Calculated properties

Crystal	Space group	Theory	Result
NaCl-type zirconium monoarsenide	-	LDA	cell volume V 153.9 Å³; number of formula units Z 4
CsHS	P21/m	r2SCAN	volume of the unit cell 186.9 Å³; number of formula units Z 2; volume per atom 31.16 Å³
Ni₆AlP₂	#189	r2SCAN	unit-cell volume 100.4 Å³; number of atoms in the cell 9
rock-salt cadmium(II) telluride	#225	LDA	unit cell volume (8 atoms) 206.9 Å³